| Formula | Symmetry | Functional | Result |
|---|---|---|---|
| Cs4Sr4AsPBi2 | I4mm | r²SCAN+SOC | cell volume 1086 Å³; number of formula units Z 2 |
| AsCd2P3Sn2 | C2, #5 | DFT-PBEsol | cell volume (16 atoms) 411.7 Å³ |